{"compound": "CrF2", "space_group": "P21/c", "method": "r2SCAN+U", "cell volume V [Å³]": 78.36, "number of atoms in the cell": 6}